orthorhombic Y6Ag2In (space group Immm); DFT (r2SCAN); average atomic basin volume of yttrium from Bader analysis 23.3 Å³; average atomic basin volume of silver from Bader analysis 34.2 Å³; average atomic basin volume of indium from Bader analysis 47.1 Å³